Simulation summary

| Crystal | Space group | Method | Remark | Result |
|---|---|---|---|---|
| AuRb3CsICl2 | Pm | TM | - | unit cell volume 331.8 Å³; number of formula units Z 1; volume per atom 41.48 Å³ |
| Fe (iron) | Fm-3m | DFT (PBEsol) | doubtful | unit cell volume 39.40 Å³; number of atoms in the cell 4 |